DFT results

| Formula | Space group | Case | Method | Result |
|---|---|---|---|---|
| YOI on ZrSeS | - | - | r2SCAN+rVV10 with HSE06 band edges | electron barrier from the lower sheet into the upper 2.47 eV |
| monoclinic GaCuNa2F7 | C2/c | - | r2SCAN+U | energy above hull 6 meV/atom; density 3.85 g/cm³ |
| monoclinic BiTbTl2S4 | P2/m | - | r2SCAN+rVV10 | volume 26.4 Å³/atom |
| beta-CoCsO2 | - | - | r2SCAN+U | magnetic moment 0.00 μB/atom |
| tetragonal Pd6Mn2B | P4/mmm | - | r²SCAN | log moment slope with log volume 0.14; hydrostatic bulk modulus 159 GPa |
| Ca3SnO4 | P21/m | - | r²SCAN | density 4.20 g/cm³; energy above competing phases 139 meV/atom; cohesive energy 5.28 eV/atom |
| tetragonal Zn2CuFe | P4/mmm | - | r²SCAN | formation energy -0.05 eV/atom |
| orthorhombic SnPtSe | Pca2_1 | T/K = 600 | r²SCAN | frequency below which heat is carried in 100 nm grains (50%) 56 cm-1; frequency below which heat is carried in 100 nm grains (90%) 101 cm-1 |
| monoclinic ScCe2Rb3S6 | C2/m | - | r2SCAN+rVV10 | magnetic moment 0.17 μB/atom |
| monoclinic ordered CdSiAs0.5P1.5 | C2 | Cr dopant on a Cd site | HSE | transition level above valence band (+1/0) 0.07 eV; transition level below conduction band (+1/0) 1.84 eV; transition level above valence band (0/-1) 1.52 eV; transition level below conduction band (0/-1) 0.39 eV |
| monoclinic Be2HF3 | C2 | - | r²SCAN | theoretical band gap 8.31 eV |
| TiCo4Si2 | P42/mnm | - | r²SCAN | mean Bader basin volume (Ti) 10.4 Å³; mean Bader basin volume (Co) 11.7 Å³; mean Bader basin volume (Si) 13.7 Å³ |